DFT results

| crystal | space group | method | ab-plane ρ × λ [10⁻¹⁶ Ω m²] | ρλ along the c-axis [10⁻¹⁶ Ω m²] |
|---|---|---|---|---|
| gold boride AuB | P4/nmm | DFT (PBEsol) | 15.45 | 7.573 |
| intermetallic MoCu | P6_3/mmc | DFT (PBEsol) | 8.602 | 6.760 |
| intermetallic RhPt2Zn | I-4m2 | r2SCAN meta-GGA | 7.885 | 15.20 |